compound  theory  result
P-3m1 Ag2F(10-10) on I-4 ZnAl2Se4(100)  r²SCAN+rVV10  shortest distance across the interface 2.55 Å; interfacial dipole energy -0.0389 eV
AlB2-type YSi2(10-11) with a Co2Al9(101) overlayer  r²SCAN+rVV10  shortest distance across the interface 2.14 Å; contact potential across the interface 0.0515 eV
Ta3N5(023) with a Pt2Si(101) overlayer  r²SCAN+rVV10  shortest distance across the interface 1.80 Å; interfacial dipole energy 0.44 eV
4H SiC(10-10) with a NiB(010) overlayer  r²SCAN+rVV10  shortest distance across the interface 1.68 Å; interfacial dipole energy 0.29 eV
SnF3(110) with a Sr3SnO(110) overlayer  r²SCAN+rVV10  shortest distance across the interface 2.32 Å; interfacial dipole energy -2.62 eV
ZnGeAs2(100) with a NiB(010) overlayer  r²SCAN+rVV10  shortest distance across the interface 2.17 Å; interfacial dipole energy 0.977 eV
BiInO3(100) with a Be(10-11) overlayer, fit 3  r²SCAN+rVV10  shortest distance across the interface 1.56 Å; interfacial dipole energy 0.634 eV
P63/mmc V2AlC(10-10) on P42/mnm ZnF2(100)  r²SCAN+rVV10  shortest distance across the interface 1.89 Å; interfacial dipole energy -1.02 eV
Fm-3m Al(111) on Immm LiC(101)  r²SCAN+rVV10  shortest distance across the interface 2.03 Å; interfacial dipole energy 1.88 eV
Cmcm TiSi2(010) on Pnma Sr3SiO(010)  r²SCAN+rVV10  shortest distance across the interface 1.68 Å
tetragonal MoO2(001) with a NbAs(001) overlayer  r²SCAN+rVV10  shortest distance across the interface 2.30 Å
P4/mmm MnIr(110) on I4/mmm Ba2HfS4(110)  r²SCAN+rVV10  shortest distance across the interface 2.36 Å; interfacial dipole energy 0.575 eV
tetragonal ZrO2(001) with a Sr3SnO(100) overlayer  r²SCAN+rVV10  shortest distance across the interface 2.42 Å; interfacial dipole energy -1.05 eV
CsAu(110) with a BaTiSi3O9(0001) overlayer  r²SCAN+rVV10  shortest distance across the interface 2.30 Å
tetragonal PbTiO3(100) with a Ti3AlN(110) overlayer  r²SCAN+rVV10  shortest distance across the interface 1.98 Å; interfacial dipole energy -0.10 eV
Pm-3m BaZrO3(100) on Fd-3m Ge(100)  r²SCAN+rVV10  shortest distance across the interface 2.02 Å; interfacial dipole energy -4.03 eV
monoclinic ZrO2(111) with a ScPd3(100) overlayer  r²SCAN+rVV10  shortest distance across the interface 1.98 Å; interfacial dipole energy 0.23 eV
Pnma Ni2Si(101) on P63mc InN(10-10)  r²SCAN+rVV10  shortest distance across the interface 1.74 Å; interfacial dipole energy 0.47 eV
SrF2(111) with a PdAs2(111) overlayer  r²SCAN+rVV10  shortest distance across the interface 2.33 Å; interfacial dipole energy 1.09 eV
Ba2TiSi2O8(100) with a LaPd3(111) overlayer  r²SCAN+rVV10  shortest distance across the interface 2.31 Å; interfacial dipole energy 0.71 eV
KZnF3(100) with an Al(100) overlayer  r²SCAN+rVV10  shortest distance across the interface 2.20 Å; interfacial dipole energy 0.389 eV
Ccce AuSn4(010) on P63mc CdS(10-10)  r²SCAN+rVV10  shortest distance across the interface 2.62 Å; interfacial dipole energy -0.537 eV
MoO3(100) with an IrO2(100) overlayer  r²SCAN+rVV10  shortest distance across the interface 1.84 Å; interfacial dipole energy -0.822 eV
C2/m CuAl(10-1) on Cmcm Ta3N5(001)  r²SCAN+rVV10  shortest distance across the interface 1.86 Å; interfacial dipole energy 1.07 eV
Fm-3m TiN(100) on P63/mmc K3Sb(10-11)  r²SCAN+rVV10  shortest distance across the interface 2.86 Å; interfacial dipole energy 1.25 eV
Fd-3m MgAl2O4(100) on I-42d AgAlS2(101)  r²SCAN+rVV10  shortest distance across the interface 1.76 Å
MgI2(0001) with a TaS2(0001) overlayer  r²SCAN+rVV10  shortest distance across the interface 3.59 Å; interfacial dipole energy 0.283 eV
Bi2O2Se(101) with a SiC2N4(110) overlayer  r²SCAN+rVV10  shortest distance across the interface 2.55 Å
NbP(001) with a MoP(10-11) overlayer  r²SCAN+rVV10  shortest distance across the interface 2.44 Å
ZnSiO3(100) with a ScRh3(111) overlayer  r²SCAN+rVV10  shortest distance across the interface 2.10 Å
Ca2Al2O5(110) with a NdHg(100) overlayer  r²SCAN+rVV10  shortest distance across the interface 2.37 Å; interfacial dipole energy 2.55 eV
rhombohedral MoS2(0001) with a Nb5Se4(110) overlayer  r²SCAN+rVV10  shortest distance across the interface 2.95 Å; interfacial dipole energy -0.87 eV